Al1 S4 Sc1 Zn1 (Imma)
functional: r²SCAN
mean longitudinal polar phonon: 48 meV